Q: What does r2SCAN+U give for triclinic Cs3NiO2(O2) in P-1, no. 2?
A: The cell volume V is 358.7 Å³ and the number of atoms in the cell is 16.

Q: What does r²SCAN give for monoclinic TlTi6O4N4 in P21/m, no. 11?
A: The unit cell volume (Z = 2) is 357.0 Å³ and the volume per atom is 11.90 Å³.